Simulation summary

compound	symmetry	method	result
tetragonal Zr₃Cu₂	I4/mmm	HSE12s	volume of the conventional unit cell 187.7 Å³; number of atoms in the cell 10
orthorhombic LiMoPO₅	Pnma	DFT-LDA	volume of the conventional unit cell 344.2 Å³; number of formula units Z 4
orthorhombic Mn₅Fe₅Si₂C₂	Cmcm	r2SCAN meta-GGA	volume of the conventional unit cell 615.4 Å³; number of formula units Z 4
orthorhombic Pb₂SnTiO₆	Pmm2	r2SCAN meta-GGA	volume of the conventional unit cell (10 atoms) 132.4 Å³
orthorhombic Mg₂RhCoSb₂	Ibam	r2SCAN meta-GGA	volume of the conventional unit cell 454.1 Å³; number of atoms in the cell 24; volume per atom 18.92 Å³
La2SiO4(CN2)	P21/c	r2SCAN meta-GGA	volume of the conventional unit cell (Z = 4) 537.6 Å³
Ge5STe4	R-3m	MACE-MPA-0 (machine-learned potential)	volume of the conventional unit cell (hexagonal axes) 768.6 Å³; number of atoms in the cell 30; volume per atom 25.62 Å³
triclinic Bi₄O₇	P1̄	r2SCANh	volume of the conventional unit cell (22 atoms) 341.4 Å³
MgIn2Sc3Cu6	Immm	DFT (PBEsol)	volume of the conventional unit cell 377.4 Å³; number of atoms in the cell 24; volume per atom 15.72 Å³
orthorhombic Na₂PtTe₂	Cmc2₁	r2SCAN+rVV10	volume of the conventional unit cell 535.0 Å³; number of atoms in the cell 20
tetragonal Y₆Pd₄MgGa	I4/mmm	DFT-LDA	volume of the conventional unit cell (Z = 2) 505.0 Å³
rhombohedral NiPd	R3̄m	SevenNet-0 (machine-learned potential)	volume of the conventional unit cell (hexagonal axes, Z = 6) 159.8 Å³